Computed values

AgInI₄ (#82) by r2SCAN+rVV10 shifted to the HSE06 gap -> refractive index n (λ → ∞) 2.14, ε_inf 4.57, refractive index at 589 nm 2.26, optical birefringence (λ → ∞) 0.007, birefringence Δn at 589 nm 0.003, V-number 10